Simulation summary

compound  space group  theory  bulk modulus B_0 [GPa]
CdCsSe3Sm  Cmcm, #63  r²SCAN+rVV10  26
GaIrRhZn  F-43m, #216  DFT-r2SCAN  227
FeLa3Sn3  C2/m, #12  DFT-r2SCAN  60
AuSiY  P-62m, #189  PET-OMat-S (machine-learned potential)  97
ErZr3Ru4  Im-3m  DFT-r2SCAN  178
GeHfO8Pb2  Cmm2, #35  DFT-r2SCAN  189
Be2CuGaTe4  I-42m, #121  DFT-PBEsol  58
Rh4Sc5Zr  P4/mmm, #123  DFT-PBEsol  123
YZrN  P-6m2  DFT-r2SCAN  110
As2In2Sr  P6_3/mmc, #194  r²SCAN+rVV10  53
Hf2NiGa3  Cm  DFT-r2SCAN  141
AgIn12Mg3  P4/mmm, #123  DFT-r2SCAN  47
Co4NiPt4Cu  Cm  PET-OMat-S (machine-learned potential)  200
CsHgLiSe2  I-4m2, #119  DFT-PBEsol  25
O2Pr2Zr  I4/mmm, #139  DFT-PBEsol  48
TiWCN  I41md  DFT-PBEsol  329
Ga5PtSc3  P-62m, #189  DFT-r2SCAN  110
CoMnO8P2  P2_1/m, #11  r²SCAN+U  67
Ba2F12SrZn3  R-3m, #166  DFT-r2SCAN  70
Ag4CuIr3  P2/m, #10  SevenNet-0 (machine-learned potential)  159
Co2Pt2Al  C2/m  MACE-MPA-0 (machine-learned potential)  206
BaBr2O4  Ccce, #68  rVV10  29
Fe2SnZr  Fm-3m, #225  DFT-PBEsol  190
Ir2NbPt  P4/mmm, #123  DFT-r2SCAN  317
Hf3MgN  Cmcm, #63  DFT-r2SCAN  123
CaPt4Ga6  P-6m2  DFT-r2SCAN  136
Pd6Au5Zn  Cmmm  DFT-r2SCAN  163
La4Sn5Ge2  P2/m  DFT-r2SCAN  61
Bi7Ir3O18  Cm, #8  DFT-r2SCAN  93
Br6Cs3Ti  C2/c, #15  r²SCAN+U+rVV10  11
TiMoPt6  P4/mmm  DFT-PBEsol  274
CHf3N3Nb  Pm-3m, #221  SevenNet-l3i5 (machine-learned potential)  271